First-principles data

At the r2SCAN level, Sn2In9Ba3 [Immm, no. 71] shows a unit cell volume (28 atoms) of 850.9 Å³ and a volume per atom of 30.39 Å³.
At the r²SCANh level, fluorite-type PtAl2 [Fm-3m] shows a unit cell volume of 204.7 Å³, a number of formula units Z of 4 and a volume per atom of 17.06 Å³.
According to PBEsol, HfB2O5 [P21/c] has a unit cell volume (32 atoms) of 270.7 Å³ and a volume per atom of 8.460 Å³.
According to r2SCAN, In5Ru8Hf5 [I4/m, no. 87] has a unit cell volume (Z = 2) of 651.2 Å³.
At the r2SCAN level, Ga2Ta4C [Pbam, no. 55] shows a unit cell volume (Z = 2) of 220.0 Å³.
At the SevenNet-0 (machine-learned potential) level, PbCdAsSb [Cc, no. 9] shows a unit cell volume of 556.8 Å³ and a number of formula units Z of 4.
According to PBEsol, ordered CdS0.6Se0.4 [R3m, no. 160] has a unit cell volume (hexagonal axes) of 784.1 Å³, a number of atoms in the cell of 30 and a volume per atom of 26.14 Å³.
At the LDA level, Sr2LiO6I [R-3, no. 148] shows a unit cell volume (hexagonal axes, Z = 3) of 363.4 Å³.